Task: estimate the G0W0 from r2SCAN, with spin-orbit coupling where it matters, at 300 K result for stibiocolumbite (NbSbO4) (start: r²SCAN, carriers: holes).
Answer: G0W0 hole density-of-states effective mass 5.01 m_e

Q: What does r2SCAN give for Ru5WSi4 [#123] (remark: metallic, and in good metals electrons carry most of the heat)?
A: The ratio of bulk to shear moduli (K/G) is 2.33, the longitudinal elastic wave velocity (v_l) is 6.66 km/s, the shear wave velocity is 3.48 km/s, the v_m is 3.89 km/s, the T_D is 496 K and the minimum lattice thermal conductivity is 1.4 W/(m·K).

Q: What does r2SCAN+rVV10 give for TiBa2Te4 [#11]?
A: The C11 is 39.7 GPa, the C12 is 13.7 GPa, the C13 is 25.2 GPa, the C22 is 40.1 GPa, the C23 is 17.3 GPa and the C33 is 54.7 GPa.

Q: What does r2SCAN+rVV10 give for non-crystalline Si–C (16 at.% Si and 84 at.% C, density 2.243 g/cm³) (remark: a learned potential made the glass)?
A: The modulus of elasticity is 225 GPa, the ⟨CN⟩ is 3.29, the mean bond distance is 1.622 Å, the ΔE_form is 0.552 eV atom⁻¹ and the pressure P is -3.0 GPa.

Task: estimate the r2SCAN+rVV10 shifted to the HSE06 gap result for C18H8Ag3N3O3 [#15].
Answer: photon energy hν at the 1 per micron onset of direct absorption 2.99 eV, computed offset of the absorption onset above the band gap 0.10 eV, photon energy hν at the 10 per micron onset of direct absorption 3.48 eV, optical absorption coefficient for vertical transitions at a wavelength of 589 nm 0.00 per μm and maximum theoretical PV efficiency for a 0.5-micrometer-thick absorber (direct absorption only) 4.5 %

Task: estimate the r2SCAN+rVV10 with HSE06 band edges result for monolayer MoSeTe stacked on monolayer Mo0.5W0.5Se2 (remark: this method failed a lab check: barrier for holes).
Answer: band offset VBM(Mo0.5W0.5Se2) − VBM(MoSeTe) -0.389 eV

Task: estimate the LDA result for InAg [#194].
Answer: mean density of states in a window of roughly ±0.2 eV centred on E_F 0.407 states/eV per atom and average Fermi velocity 10.70 10⁵ m/s

Task: estimate the r2SCAN result for TaMo6 [R-3].
Answer: DOS(E_F) 0.49 per eV per atom